Computed values

r2SCAN run on YSc3Tc8 [P3m1, No. 156] finished: net magnetisation per formula unit = 0.00 μB
HSE06 run on Na2HgMnCl6 [R3, No. 146] (remark: another spin order may be lower) finished: total magnetic moment = 5.0 μB per formula unit